Computed values

low-cristobalite GaPO4 by an estimate of the branch point (r²SCAN) -> height of the branch point above the valence-band top 3.90 eV